Calculated properties

Au₂SnBi₂ intermetallic (P2₁/m) | DFT-PBEsol | cell volume V 260.0 Å³ | number of formula units Z 2 | volume per atom 26.00 Å³
S₂Sb (C2/m) | HSE06+D3 | unit cell volume (Z = 4) 312.4 Å³ | volume per atom 26.03 Å³
ReSeTe (F-43m) | DFT-PBEsol | cell volume 1051 Å³ | number of formula units Z 16
calcium nickel germanide (CaNiGe) (P4/nmm) | MACE-MPA-0 (machine-learned potential) | unit cell volume (6 atoms) 118.4 Å³
FrRb3TeSe (I212121) | HSE03 | cell volume (Z = 4) 1214 Å³ | volume per atom 50.60 Å³
A15 PtV₃ | DFT-PBEsol | unit cell volume 107.4 Å³ | number of formula units Z 2
LiHTe (Pmc21) | SevenNet-0 (machine-learned potential) | volume of the conventional unit cell (12 atoms) 261.5 Å³
PrNdCl6 (P-6) | r²SCAN+rVV10 | cell volume 203.1 Å³ | number of atoms in the cell 8